formula	symmetry	functional	unit cell volume (20 atoms) [Å³]
In2Ga2AlP5	Cm	SevenNet-l3i5 (machine-learned potential)	458.2